crystal, symmetry, functional, result
chalcopyrite AgAlS2, "I-42d, #122", LDA, cell volume (Z = 4) 321.6 Å³; volume per atom 20.10 Å³
LaSn2TaO6, "R-3, #148", PBEsol, "cell volume (hexagonal axes, 30 atoms) 449.9 Å³"